{"compound": "KGeP", "space_group": "R3m, no. 160", "method": "GGA-PBEsol", "elastic constant C13 [GPa]": 15.58, "elastic constant C33 [GPa]": 72.35, "elastic constant C44 [GPa]": 21.86, "ν (Hill average)": 0.221, "longitudinal sound velocity vl (polycrystalline) [km/s]": 4.860, "transverse sound velocity vt of the polycrystalline aggregate [km/s]": 2.909}